Calculated properties

compound & space group & method & enthalpy of mixing ΔH$_{mix}$ from the Cmcm end members HfNiSi$_{2}$ and HfNiGe$_{2}$ [meV atom⁻¹] \\
\hline
Ge$_{3}$Hf$_{2}$Ni$_{2}$Si & Pm & PET-OMat-S (machine-learned potential) & 11.51 \\